Simulation summary

With r2SCAN meta-GGA, we obtain for a (101)-oriented LiLa2HO3 surface (Immm) (half a layer of LiO termination above O) a surface energy averaged over both terminations of 0.93 J/m^2 and an average of the principal surface stresses (mean of both faces, tension positive) of 0.0 N/m.
With r²SCAN+rVV10, we obtain for a (110)-oriented CuMg2InSe4 surface (Cm) (Se termination above Mg, Se and In and, on the other side, Cu termination above Se) a surface energy averaged over both terminations of 0.59 J/m^2 and an average of the principal surface stresses (mean of both faces, tension positive) of 0.4 N/m.
With r2SCAN meta-GGA, we obtain for a (011)-oriented BaAg2In5 surface (Immm) (Ba termination above In and, on the other side, In termination above Ag) a surface energy averaged over both terminations of 0.73 J/m^2 and an average of the principal surface stresses (mean of both faces, tension positive) of 0.9 N/m.
Calculations on a (110)-oriented WMo surface (Cmmm) (Mo termination above W and, on the other side, W termination above Mo) with r2SCAN meta-GGA yield a surface energy averaged over both terminations of 3.44 J/m^2 and an average of the principal surface stresses (mean of both faces, tension positive) of 3.1 N/m.
With r2SCAN meta-GGA, we obtain for a (001)-oriented Ni3PdSi4 surface (Pmm2) (2 Ni termination above 2 Si and, on the other side, NiPd termination above 2 Si) a surface energy averaged over both terminations of 1.40 J/m^2 and an average of the principal surface stresses (mean of both faces, tension positive) of 1.2 N/m.
With r2SCAN meta-GGA, we obtain for a (111)-oriented Pd2MnSn surface (Fm-3m) (Mn termination above Pd and, on the other side, Pd termination above Sn) a surface energy averaged over both terminations of 1.29 J/m^2 and an average of the principal surface stresses (mean of both faces, tension positive) of 1.0 N/m.
With r²SCAN+U, we obtain for the (001) surface of Cs2KCoF6 (Immm) (ending in half a plane of Cs over F) a surface energy averaged over both terminations of 0.43 J/m^2, an occupied surface-state level above the bulk VBM of 0.21 eV and an average of the principal surface stresses (mean of both faces, tension positive) of 0.2 N/m.
Calculations on a (112)-oriented LaRhP surface (I4_1md) (Rh termination above La and, on the other side, P termination above La) with r2SCAN meta-GGA yield a surface energy averaged over both terminations of 1.10 J/m^2 and an average of the principal surface stresses (mean of both faces, tension positive) of 1.0 N/m.
With r2SCAN meta-GGA, we obtain for a (111)-oriented Sc2CuAu surface (Fm-3m) (Cu termination above Sc and, on the other side, Sc termination above Au) a surface energy averaged over both terminations of 1.41 J/m^2 and an average of the principal surface stresses (mean of both faces, tension positive) of 1.2 N/m.
Calculations on a (100)-oriented antiperovskite Yb3SnO surface (Pm-3m) (YbSn termination above Yb2O and, on the other side, Yb2O termination above YbSn) with r2SCAN meta-GGA yield a surface energy averaged over both terminations of 1.08 J/m^2 and an average of the principal surface stresses (mean of both faces, tension positive) of 0.6 N/m.
With r2SCAN meta-GGA, we obtain for the (10-10) surface of Ta2GaC MAX phase (P63/mmc) (ending in 2 C over Ta2Ga and, on the other side, ending in Ta2Ga over Ta2Ga) a surface energy averaged over both terminations of 2.78 J/m^2 and an average of the principal surface stresses (mean of both faces, tension positive) of 1.5 N/m.
Calculations on a (100)-oriented YIrSi surface (Pnma) (2 Y termination above Ir and, on the other side, Ir termination above Si) with r2SCAN meta-GGA yield a surface energy averaged over both terminations of 1.88 J/m^2 and an average of the principal surface stresses (mean of both faces, tension positive) of 2.4 N/m.